With r²SCAN+rVV10, we obtain for 58.6HfO2-14.9Al2O3-26.4TiO2 glass (mol%) (remark: a learned potential made the glass) a lattice vibrational entropy at 300 K of 2.15 k_B per atom and a ZPVE of 74.9 meV atom⁻¹.
With r²SCAN+rVV10, we obtain for Si32C37N31 glass (density 2.604 g/cm³) (remark: a learned potential made the glass) a lattice vibrational entropy at 300 K of 1.140 k_B per atom and a ZPVE of 120 meV atom⁻¹.
With r²SCAN, we obtain for non-crystalline Fe68Ta16P9Cu7 (remark: a learned potential made the glass; some cells are partly ordered) a lattice vibrational entropy at 300 K of 3.76 k_B per atom and a ZPVE of 35.4 meV atom⁻¹.
With r²SCAN+rVV10, we obtain for Si0.95Zr0.05O1.381N0.413 glass (remark: a learned potential made the glass) a lattice vibrational entropy at 300 K of 1.56 k_B per atom and a ZPVE of 105 meV atom⁻¹.
With r²SCAN+rVV10, we obtain for 80.2SiO2-19.8Li2O glass (mol%) (remark: a learned potential made the glass) a lattice vibrational entropy at 300 K of 1.76 k_B per atom and a ZPVE of 97.9 meV atom⁻¹.
With r²SCAN+rVV10, we obtain for Ge5Te80Se15 glass (remark: a learned potential made the glass) a lattice vibrational entropy at 300 K of 6.06 k_B per atom and a ZPVE of 17.8 meV atom⁻¹.
With r²SCAN+rVV10, we obtain for amorphous Ta54Mg37Hf9 oxide (remark: a learned potential made the glass) a lattice vibrational entropy at 300 K of 2.32 k_B per atom and a ZPVE of 71.5 meV atom⁻¹.
With r²SCAN+rVV10, we obtain for amorphous B51N41H8 at 2.849 g/cm³ (remark: a learned potential made the glass) a lattice vibrational entropy at 300 K of 0.636 k_B per atom and a ZPVE of 158 meV atom⁻¹.
Calculations on 53ZrO2-47SiO2 glass (mol%) with r²SCAN+rVV10 (remark: a learned potential made the glass) yield a lattice vibrational entropy at 300 K of 2.02 k_B per atom and a ZPVE of 85.0 meV atom⁻¹.
With r²SCAN+rVV10, we obtain for 61.4SiO2-20.5Li2O-18.1GeO2 glass (mol%) (remark: a learned potential made the glass) a lattice vibrational entropy at 300 K of 1.85 k_B per atom and a ZPVE of 92.7 meV atom⁻¹.
With r²SCAN+rVV10, we obtain for Si0.7Zr0.21B0.09O1.521N0.29 glass (remark: a learned potential made the glass) a lattice vibrational entropy at 300 K of 1.72 k_B per atom and a ZPVE of 100 meV atom⁻¹.
With r²SCAN+rVV10, we obtain for Si75C25 glass (density 2.384 g/cm³) (remark: a learned potential made the glass) a lattice vibrational entropy at 300 K of 1.92 k_B per atom and a ZPVE of 76.6 meV atom⁻¹.
Calculations on amorphous As18P9Se52Te21 with r²SCAN+rVV10 (remark: a learned potential made the glass) yield a lattice vibrational entropy at 300 K of 5.18 k_B per atom and a ZPVE of 26.0 meV atom⁻¹.
With r²SCAN+rVV10, we obtain for 81.8In2O3-18.2ZnO glass (mol%) (remark: a learned potential made the glass) a lattice vibrational entropy at 300 K of 2.77 k_B per atom and a ZPVE of 59.0 meV atom⁻¹.
Calculations on amorphous Zr54Al23Sc23 oxide with r²SCAN+rVV10 (remark: a learned potential made the glass) yield a lattice vibrational entropy at 300 K of 2.06 k_B per atom and a ZPVE of 73.3 meV atom⁻¹.
Calculations on Ge33.33S66.67 glass with r²SCAN+rVV10 (remark: a learned potential made the glass) yield a lattice vibrational entropy at 300 K of 3.67 k_B per atom and a ZPVE of 42.9 meV atom⁻¹.